[PET-OMat-S (machine-learned potential)] As2 Ge1 S2 Te2 in I-4m2, no. 119: volume of the conventional unit cell = 335.4 Å³, number of formula units Z = 2
[r²SCAN] lanthanum lutetium oxide (LaLuO3) in R-3c, no. 167: volume of the conventional unit cell (hexagonal axes) = 444.4 Å³, number of formula units Z = 6, volume per atom = 14.81 Å³
[r²SCAN] Ca4Ir7Ge6 in Im-3m: volume of the conventional unit cell (Z = 2) = 580.4 Å³
[WC] lithium peroxide (LiO) in Pnma, no. 62: volume of the conventional unit cell = 132.5 Å³, number of atoms in the cell = 16
[PET-OMat-S (machine-learned potential)] Bi2 Co3 Cu3 in Amm2, no. 38: volume of the conventional unit cell (16 atoms) = 250.1 Å³
[r²SCAN] K3Cu2O4 in Cmcm: volume of the conventional unit cell (Z = 4) = 591.8 Å³
[PBE] Ge1 Li1 Y1 in P63mc, no. 186: volume of the conventional unit cell = 121.2 Å³, number of formula units Z = 2
[r²SCAN] Fe1 Nb1 Ru1 Sc1 in P4mm, no. 99: volume of the conventional unit cell (Z = 1) = 62.00 Å³
[HSE06] Ag1 Cd1 Ga1 Te3 in Cm, no. 8: volume of the conventional unit cell = 389.3 Å³, number of formula units Z = 2, volume per atom = 32.44 Å³
[r²SCAN] Ca2 Cu1 In6 Sn2 in P4/mmm, no. 123: volume of the conventional unit cell (11 atoms) = 271.6 Å³, volume per atom = 24.69 Å³
[BEEF-vdW] Cu1 La3 O2 S3 in Pnma, no. 62: volume of the conventional unit cell (Z = 4) = 711.0 Å³, volume per atom = 19.75 Å³
[PBEsol] Sn3GeSi2 in Cm: volume of the conventional unit cell (12 atoms) = 326.9 Å³, volume per atom = 27.24 Å³
[r2SCAN+rVV10] Ag2 Rb1 S4 Ta1 in I-42m, no. 121: volume of the conventional unit cell (Z = 2) = 399.0 Å³, volume per atom = 24.94 Å³
[PET-MAD-S 1.6 (machine-learned potential)] CsCl-type CsBr in Pm-3m: volume of the conventional unit cell = 80.87 Å³, number of formula units Z = 1
[HSE06] Li1 Nb1 Ru2 in Fm-3m, no. 225: volume of the conventional unit cell (Z = 4) = 220.5 Å³
[EAM (force field)] Fe2Cu4PtNi in Amm2: volume of the conventional unit cell (Z = 2) = 187.4 Å³
[r²SCAN] Au4 Cu5 Zn1 in C2/m, no. 12: volume of the conventional unit cell (20 atoms) = 283.7 Å³, volume per atom = 14.18 Å³
[PBEsol] SnGe in P63mc: volume of the conventional unit cell = 113.8 Å³, number of formula units Z = 2
[rVV10] Mo2 S4 Se2 Ti1 in P-3m1, no. 164: volume of the conventional unit cell (Z = 1) = 176.8 Å³
[PBEsol] CuPt-ordered InGaSb2: volume of the conventional unit cell (hexagonal axes) = 379.3 Å³, number of atoms in the cell = 12
[PBEsol] Br1 Ca1 P1 Sr1 in P4/mmm, no. 123: volume of the conventional unit cell = 110.1 Å³, number of atoms in the cell = 4
[r²SCAN] Al3 Ir1 in Cmcm, no. 63: volume of the conventional unit cell = 238.5 Å³, number of formula units Z = 4
[PBEsol] Sn3SeS in Cmcm: volume of the conventional unit cell (20 atoms) = 504.5 Å³, volume per atom = 25.23 Å³
[PET-MAD-S 1.6 (machine-learned potential)] thallium fluoride (TlF) in Fm-3m, no. 225: volume of the conventional unit cell = 172.3 Å³, number of formula units Z = 4